Simulation summary

| crystal | space group | theory | CIELAB lightness L* | a* | CIELAB b* | C* (CIELAB color) |
|---|---|---|---|---|---|---|
| Y3GaO | Pm-3m, No. 221 | r2SCAN meta-GGA | 82 | 6 | 4 | 7 |
| AuTe2Br | Cm, No. 8 | r²SCAN+rVV10 | 74 | 3 | 1 | 3 |
| SrIr2InSn | P4/nmm, No. 129 | r2SCAN meta-GGA | 79 | 1 | 4 | 4 |
| Sr2Pt4Ga3P | P-4m2 | r2SCAN meta-GGA | 82 | 1 | 8 | 8 |
| ordered ScGa0.25Al0.75 | R-3m, No. 166 | r2SCAN meta-GGA | 82 | -1 | 4 | 4 |
| Sc3Ni2Al | P4/mmm, No. 123 | r2SCAN meta-GGA | 72 | 1 | 1 | 2 |
| CaBi | P4/mmm, No. 123 | r²SCAN+rVV10 | 83 | 1 | 37 | 37 |
| La2NiZn7 | P-4m2, No. 115 | r2SCAN meta-GGA | 81 | 0.00 | 0.00 | 1 |
| Ni4Pd5Ag | P4/mmm, No. 123 | r2SCAN meta-GGA | 85 | 1 | 4 | 4 |
| Ca2IrPt3Sn4 | P-4m2, No. 115 | r2SCAN meta-GGA | 82 | -3 | 19 | 19 |
| CaY2P | R-3m | r²SCAN+rVV10 | 64 | 4 | 12 | 13 |
| Sc3Zr2Sb3 | P63/mcm, No. 193 | r2SCAN meta-GGA | 71 | -1 | 3 | 3 |
| Pd4PtAg3 | C2/m, No. 12 | r2SCAN meta-GGA | 83 | 1 | 5 | 5 |
| Sc6Pd5Pt | Immm, No. 71 | r2SCAN meta-GGA | 72 | 7 | 29 | 30 |
| YNi2Si3 | I4/mmm | r2SCAN meta-GGA | 70 | 8 | -2 | 8 |
| YIr2GaB | Cmcm, No. 63 | r2SCAN meta-GGA | 74 | 1 | 4 | 5 |
| Sn2Se3 | P-3m1, No. 164 | r²SCAN+rVV10 | 67 | -6 | -2 | 7 |
| CaMgIn2 | P4/mmm, No. 123 | r2SCAN meta-GGA | 90 | 0.00 | 2 | 2 |
| CeRhSb | Pnma, No. 62 | r2SCAN meta-GGA | 73 | 0.00 | 2 | 2 |
| Ba2AgZn2 | Amm2, No. 38 | r2SCAN meta-GGA | 82 | -3 | -1 | 3 |
| SrMg9Al2 | I41/amd, No. 141 | r2SCAN meta-GGA | 91 | -1 | -2 | 2 |
| Sr4Au2N | I4/mmm, No. 139 | r2SCAN meta-GGA | 65 | 0.00 | 2 | 2 |
| SrAg2As2 | P4/nmm, No. 129 | r2SCAN meta-GGA | 64 | -3 | -4 | 5 |
| AlB2-type NbB2 | - | r2SCAN meta-GGA | 87 | -4 | 6 | 7 |
| ZrPd4Zn5 | P4/mmm, No. 123 | r2SCAN meta-GGA | 80 | 3 | 12 | 13 |
| ScRuB2 | Pnma, No. 62 | r2SCAN meta-GGA | 77 | 0.00 | 5 | 5 |
| HfCoGa5 | P4/mmm, No. 123 | r2SCAN meta-GGA | 75 | 4 | -3 | 5 |
| Ta2PdS6 | C2/m, No. 12 | r²SCAN+rVV10 | 65 | -2 | 1 | 2 |
| Mn2TiSn | Fm-3m, No. 225 | r2SCAN meta-GGA | 77 | 3 | 5 | 6 |
| La2PdAl | R3m, No. 160 | r2SCAN meta-GGA | 80 | 5 | 0.00 | 5 |
| YRhPt2 | P4/mmm, No. 123 | r2SCAN meta-GGA | 75 | 2 | -7 | 8 |
| La5Rh3In2 | I213, No. 199 | r2SCAN meta-GGA | 75 | -2 | -3 | 3 |